Sr₂LaMoO₆ (C2/m, no. 12) by r²SCAN+U => quadrupole coupling size (La) 59.4 MHz, highest NQR line (La) 12.1 MHz, field gradient Vzz (Mo) 6.89 ×10²¹ V/m², field gradient's asymmetry (Mo) 0.17, quadrupole coupling size (Mo) 3.66 MHz, highest NQR line (Mo) 1.09 MHz
Ni5CuB2 (Immm) by r2SCAN => quadrupole coupling size (B) 0.151 MHz, highest NQR line (B) 0.084 MHz
Ni(IO₃)₂·4H₂O (P2₁/c, no. 14) by r²SCAN+rVV10 => quadrupole coupling size (I) 916 MHz, highest NQR line (I) 274 MHz
CuInZrTeSe₂ (Cmcm, no. 63) by r²SCAN+rVV10 => quadrupole coupling size (In) 55.2 MHz, highest NQR line (In) 9.09 MHz, field gradient Vzz (Zr) 3.18 ×10²¹ V/m², field gradient's asymmetry (Zr) 0.56, quadrupole coupling size (Zr) 13.5 MHz, highest NQR line (Zr) 3.85 MHz
Sc3Sb2O2 (C2/m) by r2SCAN => quadrupole coupling size (O) 0.624 MHz, highest NQR line (O) 0.174 MHz
KSrReH9 (Pnma) by r2SCAN => quadrupole coupling size (Sr) 26.7 MHz, highest NQR line (Sr) 4.42 MHz, field gradient Vzz (Re) 4.90 ×10²¹ V/m², field gradient's asymmetry (Re) 0.83, quadrupole coupling size (Re) 230 MHz, highest NQR line (Re) 62.5 MHz
LaMnAgGe₂ (I4̄m2, no. 119) by r2SCAN => quadrupole coupling size (Mn) 16.6 MHz, highest NQR line (Mn) 4.97 MHz, field gradient Vzz (Ag) -0.39 ×10²¹ V/m², field gradient's asymmetry (Ag) 0.00, field gradient Vzz (Ge) 8.82 ×10²¹ V/m², field gradient's asymmetry (Ge) 0.71
Ir₅Zn₂GeB₂ (P4/mbm, no. 127) by r2SCAN => quadrupole coupling size (Ge) 43.9 MHz, highest NQR line (Ge) 7.32 MHz, field gradient Vzz (B) 0.38 ×10²¹ V/m², quadrupole coupling size (B) 0.371 MHz, highest NQR line (B) 0.194 MHz
Ra₂MgRuO₆ (Fm3̄m, no. 225) by r2SCAN => quadrupole coupling size (O) 3.73 MHz, highest NQR line (O) 1.09 MHz
Li₂MoCl₆ (R3̄, no. 148) by r²SCAN+U+rVV10 => quadrupole coupling size (Mo) 8.62 MHz, highest NQR line (Mo) 2.59 MHz, field gradient Vzz (Cl) 10.8 ×10²¹ V/m², field gradient's asymmetry (Cl) 0.33, quadrupole coupling size (Cl) 21.3 MHz, highest NQR line (Cl) 10.9 MHz
LaCl₂F (C2/c, no. 15) by r2SCAN => quadrupole coupling size (Cl) 10.6 MHz, highest NQR line (Cl) 5.58 MHz, field gradient Vzz (F) 4.40 ×10²¹ V/m², field gradient's asymmetry (F) 0.36
Rh₅Zn₂GaB₂ (P4/mbm, no. 127) by r2SCAN => quadrupole coupling size (Ga) 11.2 MHz, highest NQR line (Ga) 5.58 MHz, field gradient Vzz (B) 0.45 ×10²¹ V/m², field gradient's asymmetry (B) 0.49, quadrupole coupling size (B) 0.438 MHz, highest NQR line (B) 0.227 MHz
CaPtSb (Pnma, no. 62) by r2SCAN => quadrupole coupling size (Sb) 138 MHz, highest NQR line (Sb) 41.4 MHz
In2NpSbO8 (Cmmm) by r2SCAN => quadrupole coupling size (Sb) 114 MHz, highest NQR line (Sb) 31.8 MHz
ScTaP₂ (R3m, no. 160) by r2SCAN => quadrupole coupling size (Ta) 1004 MHz, highest NQR line (Ta) 215 MHz
SrScPO (Pmc2₁, no. 26) by r2SCAN => quadrupole coupling size (Sc) 24.9 MHz, highest NQR line (Sc) 4.78 MHz, field gradient Vzz (P) 1.17 ×10²¹ V/m², field gradient's asymmetry (P) 0.33, field gradient Vzz (O) 0.82 ×10²¹ V/m², field gradient's asymmetry (O) 0.61
UHIBr (R3m, no. 160) by r²SCAN+rVV10 => quadrupole coupling size (I) 153 MHz, highest NQR line (I) 45.9 MHz, field gradient Vzz (Br) 2.34 ×10²¹ V/m², field gradient's asymmetry (Br) 0.08, quadrupole coupling size (Br) 17.5 MHz, highest NQR line (Br) 8.74 MHz
CoZnIn (Pmmm, no. 47) by r2SCAN => quadrupole coupling size (Zn) 28.0 MHz, highest NQR line (Zn) 7.98 MHz, field gradient Vzz (In) 25.3 ×10²¹ V/m², field gradient's asymmetry (In) 0.60, quadrupole coupling size (In) 472 MHz, highest NQR line (In) 76.3 MHz
CoV₂O₆·4H₂O (C2/c, no. 15) by r²SCAN+U => quadrupole coupling size (V) 4.78 MHz, highest NQR line (V) 1.02 MHz
InSbSe₃ (Cmc2₁, no. 36) by r²SCAN+rVV10 => quadrupole coupling size (Sb) 65.6 MHz, highest NQR line (Sb) 19.3 MHz
BaPdZn (P2₁3, no. 198) by r2SCAN => quadrupole coupling size (Pd) 148 MHz, highest NQR line (Pd) 44.4 MHz, field gradient Vzz (Zn) 6.74 ×10²¹ V/m², field gradient's asymmetry (Zn) 0.00, quadrupole coupling size (Zn) 19.9 MHz, highest NQR line (Zn) 5.97 MHz
Ca₂Zn₃Ga₄Al (P4̄m2, no. 115) by r2SCAN => quadrupole coupling size (Al) 4.67 MHz, highest NQR line (Al) 1.40 MHz
Y₃Cu₂Ga (P4/mmm, no. 123) by r2SCAN => quadrupole coupling size (Ga) 15.6 MHz, highest NQR line (Ga) 7.82 MHz
MgZrPt₂Sb₂ (I4̄2d, no. 122) by r2SCAN => quadrupole coupling size (Zr) 0.597 MHz, highest NQR line (Zr) 0.179 MHz, field gradient Vzz (Sb) -8.12 ×10²¹ V/m², field gradient's asymmetry (Sb) 0.77, quadrupole coupling size (Sb) 107 MHz, highest NQR line (Sb) 29.3 MHz